Compound & Symmetry & Functional & Result & measured \\
\hline
Ba2CrUO6 & Fm-3m & HSE06 & size of the largest magnetic moment inside any chromium atomic sphere 2.47 Bohr magnetons; size of the largest magnetic moment inside any uranium atomic sphere 0.87 Bohr magnetons & - \\
Cr2Te4O11 & P2_1/c & HSE06 & size of the largest magnetic moment inside any chromium atomic sphere 2.43 Bohr magnetons & - \\
LiMn2(PO4)2 & P2_1 & HSE06 & size of the largest magnetic moment inside any manganese atomic sphere 4.14 Bohr magnetons & - \\
KRa2Cr2F11 & I4/mmm & HSE06 & size of the largest magnetic moment inside any chromium atomic sphere 2.40 Bohr magnetons & - \\
KNiTiS3 & P2_1/m & HSE06 & size of the largest magnetic moment inside any nickel atomic sphere 0.94 Bohr magnetons & - \\
Co2F5 & Cc & HSE06 & size of the largest magnetic moment inside any cobalt atomic sphere 3.13 Bohr magnetons; size of the largest magnetic moment inside any fluorine atomic sphere 0.19 Bohr magnetons & - \\
Ba2MnPtO6 & P-3m1 & HSE06 & size of the largest magnetic moment inside any manganese atomic sphere 2.62 Bohr magnetons & - \\
rhombohedral perovskite lanthanum manganite & - & HSE06 & size of the largest magnetic moment inside any manganese atomic sphere 3.52 Bohr magnetons & LaMnO3 (orthorhombic, Pnma): ordered moment 3.87 μB (for Mn) \\
Fe10OF19 & Amm2 & HSE06 & size of the largest magnetic moment inside any iron atomic sphere 4.01 Bohr magnetons; size of the largest magnetic moment inside any oxygen atomic sphere 0.28 Bohr magnetons & - \\
Li2RhCl6 & P2_1/c & HSE06 & size of the largest magnetic moment inside any rhodium atomic sphere 0.61 Bohr magnetons & - \\
Rb3Ag2VBr9 & P-3m1 & HSE06 & size of the largest magnetic moment inside any vanadium atomic sphere 1.88 Bohr magnetons; size of the largest magnetic moment inside any silver atomic sphere 0.15 Bohr magnetons; size of the largest magnetic moment inside any bromine atomic sphere 0.15 Bohr magnetons & - \\
TlHgF6 & P-1 & HSE06 & size of the largest magnetic moment inside any mercury atomic sphere 0.36 Bohr magnetons; size of the largest magnetic moment inside any fluorine atomic sphere 0.16 Bohr magnetons & - \\
K3LiZn2F9 & P-3m1 & HSE06 & size of the largest magnetic moment inside any zinc atomic sphere 0.14 Bohr magnetons; size of the largest magnetic moment inside any fluorine atomic sphere 0.10 Bohr magnetons & - \\
CsTlFe2Cl8 & C2/m & HSE06 & size of the largest magnetic moment inside any iron atomic sphere 3.94 Bohr magnetons; size of the largest magnetic moment inside any chlorine atomic sphere 0.14 Bohr magnetons & - \\
Cr2Ti3Sb(PO4)6 & P1 & HSE06 & size of the largest magnetic moment inside any chromium atomic sphere 3.25 Bohr magnetons; size of the largest magnetic moment inside any titanium atomic sphere 0.70 Bohr magnetons & - \\
CsAgPb2F8 & P2/m & HSE06 & size of the largest magnetic moment inside any silver atomic sphere 0.54 Bohr magnetons; size of the largest magnetic moment inside any fluorine atomic sphere 0.12 Bohr magnetons & - \\
CrVO5 & Pnma & HSE06 & size of the largest magnetic moment inside any vanadium atomic sphere 0.68 Bohr magnetons; size of the largest magnetic moment inside any oxygen atomic sphere 0.11 Bohr magnetons & - \\
Cs2Pd2RhS4 & Fmmm & HSE06 & size of the largest magnetic moment inside any rhodium atomic sphere 0.70 Bohr magnetons & - \\
CuRh2O6 & Pmn2_1 & HSE06 & size of the largest magnetic moment inside any copper atomic sphere 1.07 Bohr magnetons; size of the largest magnetic moment inside any rhodium atomic sphere 0.64 Bohr magnetons; size of the largest magnetic moment inside any oxygen atomic sphere 0.38 Bohr magnetons & - \\
CaCr2(P2O7)2 & P1 & HSE06 & size of the largest magnetic moment inside any chromium atomic sphere 2.45 Bohr magnetons & - \\
Ca2WMoO6 & C2/m & HSE06 & size of the largest magnetic moment inside any molybdenum atomic sphere 1.59 Bohr magnetons; size of the largest magnetic moment inside any tungsten atomic sphere 0.34 Bohr magnetons & - \\
AlV3O6 & C2 & HSE06 & size of the largest magnetic moment inside any vanadium atomic sphere 1.58 Bohr magnetons & - \\
Ba2FeReO6 & I4/mmm & HSE06 & size of the largest magnetic moment inside any iron atomic sphere 3.48 Bohr magnetons; size of the largest magnetic moment inside any rhenium atomic sphere 0.44 Bohr magnetons & - \\
CuCdPtO4 & Imma & HSE06 & size of the largest magnetic moment inside any copper atomic sphere 0.74 Bohr magnetons; size of the largest magnetic moment inside any oxygen atomic sphere 0.12 Bohr magnetons & - \\